At the r2SCAN meta-GGA level, AlCNbTi in P-3m1 shows a cell volume of 113.8 Å³ and a number of formula units Z of 2.
At the rigid-ion Morse (force field) level, MgO₃Si in C2/m shows a conventional cell volume (20 atoms) of 203.0 Å³.